We ran DFT (PBEsol) on Al1 Co2 Nb1 (P4/mmm) and found that its lowest optical phonon at the zone centre (negative if imaginary) is 166.2 cm⁻¹, its mean linear thermal expansion coefficient at 300 K is 8.895 10⁻⁶/K, its mean Grüneisen parameter at 300 K is 1.836, its heat capacity at constant pressure at 300 K is 93.04 J/(mol K) and its entropy at 298.15 K is 107.60 J/(mol K).
We ran DFT (PBEsol) on Ag2 In1 Sc1 (Fm-3m) and found that its lowest optical phonon at the zone centre (negative if imaginary) is 98.92 cm⁻¹, its mean linear thermal expansion coefficient at 300 K is 15.73 10⁻⁶/K, its mean Grüneisen parameter at 300 K is 2.169, its heat capacity at constant pressure at 300 K is 100.52 J/(mol K) and its entropy at 298.15 K is 168.28 J/(mol K).